compound  symmetry  theory  mean on site force constant (Y) [N/m]  mean on site force constant (Cu) [N/m]  mean on site force constant (Si) [N/m]  mean on site force constant (S) [N/m]
Y3CuSiS7  P63  r2SCAN  112  112  313  142